Calculated properties

| formula | space group | system | method | frequency below which heat is carried in 100 nm grains (50%) [cm-1] | frequency below which heat is carried in 100 nm grains (90%) [cm-1] |
|---|---|---|---|---|---|
| Ba3Si2As4 | C2/c | at 600 K | r²SCAN+rVV10 | 42 | 102 |